According to r2SCAN, ordered GeAs$_{0.5}$P$_{1.5}$ (space group Pnma) has a ΔH$_f$ of -0.03 eV atom⁻¹.
At the PBE level, Zr$_2$TaSbN$_4$ (space group P$\bar{6}$m2) (remark: doubtful: it includes the strain energy of another functional's geometry) shows a ΔH$_f$ of -1.01 eV atom⁻¹.